NiAl (P-6m2, hexagonal) | PBE | in-plane ρ_0 × λ (⊥ c) 14.30 10⁻¹⁶ Ω m² | ρλ figure of merit for c-axis transport 6.509 10⁻¹⁶ Ω m²
hexagonal MgB₂ | r2SCAN | in-plane ρ_0 × λ (⊥ c) 8.610 10⁻¹⁶ Ω m² | ρλ figure of merit for c-axis transport 10.93 10⁻¹⁶ Ω m²
Pt3Cu (P-6m2) | PBEsol | in-plane ρ_0 × λ (⊥ c) 4.794 10⁻¹⁶ Ω m² | ρλ figure of merit for c-axis transport 7.836 10⁻¹⁶ Ω m²
RhCuIn₂ (P4/mmm, tetragonal) | r2SCAN | in-plane ρ_0 × λ (⊥ c) 13.20 10⁻¹⁶ Ω m² | ρλ figure of merit for c-axis transport 9.025 10⁻¹⁶ Ω m²
WVC₂ (R3m, rhombohedral) | r2SCAN | in-plane ρ_0 × λ (⊥ c) 8.850 10⁻¹⁶ Ω m² | ρλ figure of merit for c-axis transport 9.366 10⁻¹⁶ Ω m²
hcp Hf | PBE | in-plane ρ_0 × λ (⊥ c) 15.27 10⁻¹⁶ Ω m² | ρλ figure of merit for c-axis transport 11.81 10⁻¹⁶ Ω m²
body-centered cubic Li, -1.5% biaxial strain in the (001) plane | r2SCAN | in-plane ρ_0 × λ (⊥ c) 9.622 10⁻¹⁶ Ω m² | ρλ figure of merit for c-axis transport 9.659 10⁻¹⁶ Ω m² | strain energy per atom 0.084 meV per atom | mean in-plane stress σ_∥ (positive = tensile) -0.108 GPa
Pd, +2.25% biaxial strain in the (001) plane, other dimensions held | PBEsol | in-plane ρ_0 × λ (⊥ c) 4.144 10⁻¹⁶ Ω m² | ρλ figure of merit for c-axis transport 4.197 10⁻¹⁶ Ω m² | strain energy per atom 18.51 meV per atom | mean in-plane stress σ_∥ (positive = tensile) 8.302 GPa
NiAs-type PtSn (P63/mmc), -3.6% biaxial strain in the (0001) plane | r2SCAN | in-plane ρ_0 × λ (⊥ c) 8.901 10⁻¹⁶ Ω m² | ρλ figure of merit for c-axis transport 14.78 10⁻¹⁶ Ω m² | strain energy per atom 46.11 meV per atom | mean in-plane stress σ_∥ (positive = tensile) -9.923 GPa
L12 MgAg₃, -0.8% biaxial strain in the (001) plane | PBEsol | in-plane ρ_0 × λ (⊥ c) 8.674 10⁻¹⁶ Ω m² | ρλ figure of merit for c-axis transport 8.421 10⁻¹⁶ Ω m² | mean in-plane stress σ_∥ (positive = tensile) -0.595 GPa
TiHfCO (P4/mmm, tetragonal), on the lattice of TiHfCN | PBEsol | in-plane ρ_0 × λ (⊥ c) 7.636 10⁻¹⁶ Ω m² | ρλ figure of merit for c-axis transport 9.230 10⁻¹⁶ Ω m²
Cu, +3% uniaxial strain along [111], other dimensions held | PBEsol | in-plane ρ_0 × λ (⊥ c) 6.644 10⁻¹⁶ Ω m² | ρλ figure of merit for c-axis transport 6.710 10⁻¹⁶ Ω m² | strain energy per atom 8.044 meV per atom | tension-positive uniaxial stress 7.499 GPa
B2 AgCd, -2.4% uniaxial strain along [111] | LDA | in-plane ρ_0 × λ (⊥ c) 8.779 10⁻¹⁶ Ω m² | ρλ figure of merit for c-axis transport 8.656 10⁻¹⁶ Ω m² | tension-positive uniaxial stress -5.568 GPa
NbTiMo (I4mm, tetragonal) | PBEsol | in-plane ρ_0 × λ (⊥ c) 5.672 10⁻¹⁶ Ω m² | ρλ figure of merit for c-axis transport 9.945 10⁻¹⁶ Ω m²
RuRh (R-3m, rhombohedral) | PBE | in-plane ρ_0 × λ (⊥ c) 3.832 10⁻¹⁶ Ω m² | ρλ figure of merit for c-axis transport 4.748 10⁻¹⁶ Ω m²
LaCu₂ (P6/mmm, hexagonal), +2.4% uniaxial strain along [0001] | r2SCAN | in-plane ρ_0 × λ (⊥ c) 10.06 10⁻¹⁶ Ω m² | ρλ figure of merit for c-axis transport 15.95 10⁻¹⁶ Ω m² | strain energy per atom 1.670 meV per atom | tension-positive uniaxial stress 1.185 GPa